Simulation summary

| Crystal | Symmetry | Functional | Result |
|---|---|---|---|
| RuFeP3 | No. 12 | r2SCAN+rVV10 | volume of the unit cell (Z = 4) 263.2 Å³; volume per atom 13.16 Å³ |
| Nb2YB6 | No. 191 | OFR2 | unit cell volume 89.50 Å³; number of atoms in the cell 9 |
| OsIr3Al5 | I4mm | r2SCAN | cell volume 244.4 Å³; number of formula units Z 2 |
| RaAlInBr6 | R3 | PET-MAD-S 1.6+D3(BJ) (machine-learned potential) | cell volume (hexagonal axes) 1006 Å³; number of formula units Z 3 |
| β-SnTe | - | LDA | unit-cell volume 243.5 Å³; number of atoms in the cell 8 |
| Zr2AuH2 | I4/mmm | r2SCAN | conventional cell volume 134.8 Å³; number of atoms in the cell 10; volume per atom 13.48 Å³ |
| Al6Ti2Nb | No. 21 | SCAN | cell volume 298.6 Å³; number of atoms in the cell 18; volume per atom 16.59 Å³ |
| HfRu2As2 | I4/mmm | PBEsol | unit-cell volume (10 atoms) 161.1 Å³ |